DFT results

According to PBEsol, rhombohedral AgCu$_{2}$S$_{8}$Ti$_{3}$ in R$\bar{3}$m has a cell volume V (hexagonal axes, 42 atoms) of 740.7 Å³ and a volume per atom of 17.64 Å³.

At the r2SCAN level, CdSb-type SbZn shows a cell volume V (16 atoms) of 391.2 Å³.

At the PET-OMat-S (machine-learned potential) level, TiP-type ZrAs in P63/mmc shows a cell volume V of 165.0 Å³, a number of atoms in the cell of 8 and a volume per atom of 20.63 Å³.

At the r2SCAN+rVV10 level, monoclinic AgCNO in P2$_{1}$/m shows a cell volume V of 112.0 Å³ and a number of atoms in the cell of 8.